DFT results

At the Meep, on r²SCAN level, orthorhombic Li4Ba3Bi4 (space group Immm, no. 71) (gap: HSE06) shows a mask's difference in best focus between two pitches of 13.0 nm and a contrast of the mask's dense lines of 94.1 %.
According to Meep, on r²SCAN, half-Heusler MgPdSb (space group F-43m) (gap: HSE06) has a mask's difference in best focus between two pitches of 9.0 nm and a contrast of the mask's dense lines of 95.3 %.
According to an index that was given by hand, trigonal LaScPt2Ge2 (space group P-3m1, no. 164) (gap: HSE06) (remark: with an index that was given by hand) has a mask's difference in best focus between two pitches of 13.8 nm, a thickness for an optical density of 3 at 193 nm of 57 nm, a contrast of the mask's dense lines of 92.7 %, a film's refractive index n at 193 nm of 0.98 and a film's extinction coefficient k at 193 nm of 2.00.